Simulation summary

| Compound | Space group | Functional | Remark | Result |
|---|---|---|---|---|
| cubic MnFe3Co4 | Im-3m, no. 229 | DFT-r2SCAN | - | mean energy for a set of vacant lattice sites 2.25 eV |
| tetragonal K2CdZrO4 | I-4, no. 82 | DFT-PBEsol | - | minimum optical phonon frequency ω_min at the Γ point (imaginary modes negative) 83.86 cm-1 |
| orthorhombic Sr2Sn | Pnma, no. 62 | r2SCAN + SOC | The undoped crystal's own electrons and holes change the coefficient by 10 μV/K or more up to 10¹⁸ per cm³ at 600 K and up to 10¹⁹ at 900 K, and the second set's often at heavier doping and lower temperature too. Those values, of which some even have their sign reversed, hang on the gap, and on giving electrons and holes the same relaxation time. r2SCAN usually makes a gap too narrow. HSE06 gives these bands a gap of 0.57 eV | intrinsic thermopower at 300 K -281 μV K⁻¹; intrinsic thermopower at 600 K -231 μV K⁻¹; intrinsic thermopower at 900 K -229 μV K⁻¹ |
| monoclinic CaInO2Cl | C2/m, no. 12 | DFT-HSE06 | - | heat of formation -2.2 eV/atom |